[r2SCAN+rVV10] TeY₂Zn in R3̄m, #166: absorption cross section per particle volume (C_abs/V) for a small sphere immersed in water, 400 to 700 nm = 19 μm²/μm³, absorption cross section per particle volume (C_abs/V) for a small sphere immersed in water, 700 to 1350 nm = 10 μm²/μm³
[DD-RSH-CAM] Ba2OSe in Pmn21, O vacancy (remark: further charges may be stable): (2+/+) CTL above the VBM = 1.77 eV, (2+/+) CTL below the CBM = 1.86 eV, (+/0) CTL above the VBM = 2.87 eV, (+/0) CTL below the CBM = 0.76 eV
[r2SCAN meta-GGA] Ge₆HoMn₆ in P6/mmm, #191: volume per atom = 14 A^3/atom
[rev-vdW-DF2] InNTiY₂ in P4/mmm, #123: ΔH_f = -1.0 eV/atom